We ran r2SCAN+rVV10 on the GaIrFe2 (210) surface in F-43m and found that its work function φ is 4.48 eV. When the α-Pd3Mg (001) surface in I4/mmm (2 Pd termination above MgPd) is calculated with r2SCAN, the work function φ is 4.99 eV. We ran r2SCAN on the Fe5SiB2 (001) surface in I4/mcm and found that its work function φ is 4.69 eV. We ran r2SCAN on a (110) film of HfFeRhAl (about 9 Å thick, with Tl for the outermost Al) (remark: doubtful) and found that its work function φ is 4.19 eV.